## cobalt boride Co4B3 [C2/c]
DFT (PBEsol) results
remark: other calculations of this phase find no net moment
net magnetic moment: 0.94 μB/formula unit

## Ag2HgSnSe4 [Pmn21]
r2SCAN+rVV10 results
total spin moment: 0.00 μB/formula unit